Calculated properties

MoZnSr2O6 (space group Fm-3m, cubic) by PET-OMat-S (machine-learned potential) → conventional cell volume (40 atoms) 515.2 Å³
La2Rh4FeP3 (space group P-4m2) by PET-OMat-S (machine-learned potential) → unit cell volume (Z = 1) 171.1 Å³